Simulation summary

N in place of Si at the interface of Y3Si5(0001) on Si(111), 1.3×10¹⁴ per cm² by DFT-r2SCAN (remark: another sort of site lies lower; a lone dopant may differ; an idealized interface; this method failed its lab check) → electron barrier 0.10 eV, hole barrier 0.68 eV
MgSb2Zr (P-3m1, trigonal) by r²SCAN+rVV10 → absorption of a small sphere in water (400 to 700 nm) 16 μm²/μm³, absorption of a small sphere in water (700 to 1350 nm) 6.1 μm²/μm³
ordered Ga0.8Al0.2Sb (R3m, rhombohedral), positive charge carriers (holes) by HSE06 + SOC → highest power factor over relaxation time (300 K) 4.4 ×10¹⁰ W/(m K² s), highest power factor over relaxation time (600 K) 11 ×10¹⁰ W/(m K² s)
MgNiY2 (P4/mmm, tetragonal) by PBEsol+DMFT → largest lasting moment of a d shell in the paramagnet 0.074 μB, largest instantaneous moment of a d shell 1.026 μB, mass enhancement of the quasiparticles 1.096
Mg3ScZr2 (C2/m, monoclinic) by DFT-r2SCAN → mean Bader charge (Mg) 0.56 e, mean Bader charge (Zr) -1.13 e
C4V3W (P-6m2, hexagonal) by r²SCAN+D3(BJ)-ATM → energy of formation -0.18 eV per atom
Al5Co2Ti (I4/mmm, tetragonal) by DFT-r2SCAN → energy of formation -0.47 eV per atom
C4H11NO4 (Pca21) by r²SCAN+rVV10 → hole mass (along c) 4.9 m_e, hole mass (along a) 6.9 m_e, hole mass (along b) 14 m_e